Computed values

When BaLaAuTeSe2 (Cmcm) is calculated with r2SCAN+rVV10, the volume of the unit cell (24 atoms) is 740.2 Å³.

When the manganese bismuth iodide Mn2BiI (P3m1) is calculated with RPBE, the volume of the unit cell is 113.5 Å³ and the number of formula units Z is 1.